Computed values

formula  space group  method  shortest anomalous-dispersion wavelength λ_min of a waveguide [nm]
monoclinic InNbO4  -  MPB, on r2SCAN with the gap of HSE06  605
Zn2GeO4  R-3  MPB, on r2SCAN with the gap of HSE06  746